Calculated properties

Formula & Space group & Case & Theory & Remark & Result \\
\hline
Sc2Ge & P4/nmm & - & r2SCAN & - & Sc 3d projected DOS at the Fermi level (states/eV per Sc atom) 0.70; Ge 4s projected DOS at the Fermi level (states/eV per Ge atom) 0.003; Ge 4p projected DOS at the Fermi level (states/eV per Ge atom) 0.13 \\
MoGeO2 & R-3m & - & PBEsol & - & formation energy -1.32 eV per atom \\
SrCaS2O8 & R-3 & - & HSE06+BSE & - & binding energy E_b of the lowest-energy direct exciton 1.141 eV; n at 589 nm including e–h interaction 1.709 \\
Ca4Te3S & P2/c & - & r2SCAN+rVV10 shifted to the HSE06 gap & - & long-wavelength index of refraction 2.38; ε_inf 5.67; refractive index n (λ = 589 nm) 2.54; zero-frequency electronic birefringence Δn(0) 0.004; Δn at 589 nm 0.002; direct absorption onset at α = 1 μm⁻¹ 3.25 eV \\
KAlTe2 & C2/c & - & SCAN+rVV10 & - & formation energy -0.87 eV per atom \\
La4PtSn3 & Pmm2 & - & HSE06 & - & calculated E_gap 0.00 eV \\
Rb3Ac2NpSe6 & C2/m & - & HSE06 & - & calculated smallest direct band-gap energy E_g,dir 2.44 eV \\
CTAS (Ca3Al3Si2TaO14) & - & - & HSE06 & - & ω_max(Γ) of the simulation cell 1008 cm⁻¹ \\
KNaLaNbO5 & P4/nmm & fluorine substitutional on oxygen, Wyckoff 8j, x = 0.02, y = 0.02, z = 0.68 & r2SCAN with HSE06 band edges & further charges may be stable & ZPL position for hole capture by a center of charge 0 3.80 eV; structural relaxation energy after a defect of charge 0 captures a hole 1.29 eV; mean energy of the phonons coupled to hole capture by a centre of charge 0 69 meV; lower bound on the electron–phonon coupling strength (Huang–Rhys S) for hole capture at defect charge 0 18.8; peak emission energy E_em for hole capture at charge 0 (if radiative) 2.51 eV \\
YScCu & P31m & - & r2SCAN & - & N(E) within ~0.4 eV of E_F 0.705 states/eV per atom \\
orthorhombic GeSe(100) with a monoclinic TaAs2(100) overlayer & - & - & r2SCAN+rVV10 & this method failed a lab check: work of separation & work of separation 0.73 J/m2 \\
V3Ta2NbC6 & P4mm & - & PBEsol & - & average volume per atom 10.0 Å^3/atom \\
Hf5P6 & C2/m & - & r2SCAN & - & wavelength of the reflectance dip 530 nm; reflectance at the dip 35 % \\
Ca2InCl5 & Cmcm & - & r2SCAN & - & E_g (r2SCAN, no SOC) 3.89 eV \\
YAgSiS4 & P2_1/m & - & r2SCAN & - & ⟨q_Bader⟩(Ag) 0.55 e; ⟨q_Bader⟩(Y) 2.05 e; ⟨q_Bader⟩(Si) 2.71 e; ⟨q_Bader⟩(S) -1.33 e \\
double perovskite calcium magnesium tungstate & - & holes & r2SCAN + spin-orbit coupling & The holes are so heavy that they may hop rather than move in bands, which the calculation assumes & thermoelectric power (TEP) at 600 K with doping of 1e+18 per cubic centimetre 888 μV/K; thermoelectric power (TEP) at 600 K with doping of 1e+19 per cubic centimetre 690 μV/K; thermoelectric power (TEP) at 600 K with doping of 1e+20 per cubic centimetre 492 μV/K; thermoelectric power (TEP) at 600 K with doping of 1e+21 per cubic centimetre 296 μV/K \\
HfCo2Ga3 & P6/mmm & - & r2SCAN & - & principal EFG component V_zz at the Hf site 26.1 ×10²¹ V/m²; electric field gradient asymmetry η at the hafnium nucleus 0.05; magnitude of e²qQ/h at the Hf site 2131 MHz; highest ν_NQR(Hf) 456 MHz; principal EFG component V_zz at the Co site 3.01 ×10²¹ V/m²; electric field gradient asymmetry η at the cobalt nucleus 0.12 \\
Pa2AgAl3 & P63/mmc & - & r2SCAN & - & smallest protactinium–protactinium separation d_min 2.70 Å; first-neighbor distance r(Ag–Al) 2.73 Å \\
Nb2W4C3N3 & P3m1 & - & PBEsol & - & average volume per atom 10.4 Å^3/atom \\
aluminum lanthanum oxynitride glass (La/(Al+La) = 0.27, N/(N+O) = 0.17) & - & - & r2SCAN+rVV10 & a learned potential made the glass; this method failed its lab check; its conductivities tend to be low & κ_AF at 600 K 1.14 W m⁻¹ K⁻¹ \\
RbPt2S3 & R-3m & at 600 K & r2SCAN & - & lattice thermal conductivity along the a axis within a single 100 nm grain 1.5 W m⁻¹ K⁻¹; lattice thermal conductivity κ_L of an individual 100 nm crystallite along the b axis 1.5 W m⁻¹ K⁻¹; c-axis lattice thermal conductivity of a single 100 nm grain 0.24 W m⁻¹ K⁻¹ \\
Nb2Ru3Al & P4/mmm & - & r2SCAN & metallic, and in good metals electrons carry most of the heat & ratio of bulk modulus to shear modulus 2.61; compressional wave velocity 6.17 km/s; shear wave velocity 3.11 km/s; average sound velocity 3.49 km/s; Debye temperature 421 K; minimum lattice thermal conductivity 1.1 W m⁻¹ K⁻¹ \\
CdZn4S5(11-20) surface & P3m1 & - & r2SCAN & - & surface energy σ 0.42 J/m2 \\
SrCaAu2Zn2(11-20) surface & P-3m1 & t_film = 11.3 Å & r2SCAN+SOC & - & N(E) within ~0.2 eV of E_F 0.522 states/eV per atom \\